{"formula": "cubic ZrB12", "sg": "Fm-3m, cubic", "xc": "sX-LDA", "density of electronic states g(E) within roughly 0.4 eV on either side of the Fermi level [states/eV per atom]": 0.088}
{"formula": "HfTi2Si6", "sg": "Cmcm", "xc": "DFT (r2SCAN)", "formation enthalpy [eV/atom]": -0.54}
{"formula": "tetragonal Mn2C", "sg": "I4/mcm, tetragonal", "xc": "hybrid DFT (HSE06)", "remark": "doubtful: it relaxed to a cell whose proportions differ from the given one's by over 8%", "wavenumber of the lowest-lying optical phonon at the Brillouin zone centre (negative if imaginary) [cm^-1]": -106.0}
{"formula": "triclinic ordered Mg0.2Cd0.8Se0.8S0.2", "sg": "P1, triclinic", "xc": "DFT (r2SCAN)", "hole eff. mass (directional harmonic avg.) [mₑ]": 0.343, "maximum zone-centre phonon frequency ω_max of the modelled cell [cm^-1]": 326.1, "ΔE_mix vs. I-4 MgCd4S5 and I-4 MgCd4Se5 [meV per atom]": 0.821}
{"formula": "P21/m Nb2Se3(10-1) on P-6m2 WC(10-10)", "xc": "r2SCAN+rVV10", "separation work [J/m^2]": 0.847, "closest atomic contact across the interface [Å]": 2.01, "Φ(Nb2Se3) − Φ(WC) [eV]": -0.609}
{"formula": "tetragonal BaRu2B2", "sg": "I4/mmm, tetragonal", "xc": "DFT (r2SCAN)", "perceptual lightness L*": 68, "CIELAB a*": 2, "CIELAB yellow-blue coordinate b*": 3, "chroma in the CIE L*a*b* colour space": 4}
{"formula": "monoclinic Cd5HgSe4Te2", "sg": "Cm, monoclinic", "case": "neutral cadmium antisite on the tellurium site (next to 4 Cd), 36-atom supercell, referenced to the pure elements", "xc": "PET-OMat-S (machine-learned potential)", "formation energy E_f [eV]": 2.48}
{"formula": "BaCl2·H2O", "sg": "Pnma", "xc": "DFT (r2SCAN)", "principal EFG component V_zz at the Ba site [×10²¹ V/m²]": -5.44, "EFG asymmetry (Ba)": 0.64, "Ba NQCC (absolute value) [MHz]": 31.1, "highest zero-field quadrupole resonance frequency of the Ba nuclei [MHz]": 16.5, "principal EFG component V_zz at the O site [×10²¹ V/m²]": -14.2, "EFG asymmetry (O)": 0.81}
{"formula": "FeCo3Cd4", "sg": "P4/mmm", "xc": "SevenNet-l3i5 (machine-learned potential)", "remark": "doubtful: it relaxed to a cell whose proportions differ from the given one's by over 8%", "K_0 [GPa]": 129}
{"formula": "tetragonal Hf5Co4Ru", "sg": "P4/mmm, tetragonal", "xc": "r2SCAN + SOC", "magnetization due to electron spin [T]": 0.29}
{"formula": "orthorhombic FeAlO3", "case": "at T = 600 K", "xc": "r2SCAN+U", "percentage ratio of third-order to harmonic forces under classical thermal sampling": 19, "four-phonon share of heat-carrying phonon scattering in per cent": 9, "coherence contribution to lattice thermal conductivity in percent": 29}
{"formula": "monoclinic Co3Rh2", "sg": "C2/m, monoclinic", "xc": "DFT (r2SCAN)", "perceptual lightness L*": 85, "CIELAB a*": -1, "CIELAB yellow-blue coordinate b*": 2, "chroma in the CIE L*a*b* colour space": 2}
{"formula": "Pt(111) on Sn-ended Ti2SnC(0001) (211 MAX structure)", "xc": "r2SCAN+rVV10", "remark": "this method failed its lab check", "ideal work of separation (W_sep) [J/m^2]": 3.57, "interfacial work of adhesion (bounded above by 2γ of the metal) [J/m^2]": 3.57, "contact angle [deg]": 45}
{"formula": "rhombohedral Ag6PtF12", "sg": "R-3, rhombohedral", "xc": "DFT (r2SCAN)", "Fermi-level DOS projected onto Ag 4d orbitals (per eV per Ag atom)": 0.82, "Fermi-level DOS projected onto Pt 5d orbitals (per eV per Pt atom)": 0.11, "Fermi-level DOS projected onto F 2p orbitals (per eV per F atom)": 0.17}
{"formula": "Na3Co(CO3)(PO4)", "sg": "P21", "xc": "r2SCAN+U and HSE06", "highest polar LO phonon frequency [cm^-1]": 1594}
{"formula": "Zr2Nb2Pt", "sg": "I4/mmm", "xc": "DFT (r2SCAN)", "reflectivity (450 nm) [%]": 58, "reflectivity (550 nm) [%]": 61, "reflectivity (633 nm) [%]": 66, "reflectivity (650 nm) [%]": 66}